{"compound": "Ti₂AlN", "space_group": "P6₃/mmc", "method": "the RPA on formation and cohesion (on r2SCAN's orbitals)", "RPA atomization energy per atom [eV/atom]": 5.47}
{"compound": "Zr₂Rh₆B", "space_group": "Fm-3m", "method": "the RPA on formation and cohesion (on r2SCAN's orbitals)", "RPA atomization energy per atom [eV/atom]": 6.55}